| Compound | Symmetry | Functional | Result |
|---|---|---|---|
| Pu2TlF8 | No. 12 | r2SCAN+U | unit cell volume 346.5 Å³; number of atoms in the cell 22; volume per atom 15.75 Å³ |
| TmSb | Fm-3m | GGA-PBEsol | unit cell volume (8 atoms) 229.2 Å³ |